First-principles data

PBEsol+DMFT run on MgSc3Pd2 in P4/mmm finished: electronic specific heat coefficient Cel/T = 9.522 mJ/(mol K²)